Simulation summary

1. As₂SeS₂ (P2₁, no. 4): r2SCAN+rVV10 net magnetisation 0.00 μB per formula unit
2. Rh₂(TeO₃)₃ (P6₃/m, no. 176): r²SCAN net magnetisation 0.00 μB per formula unit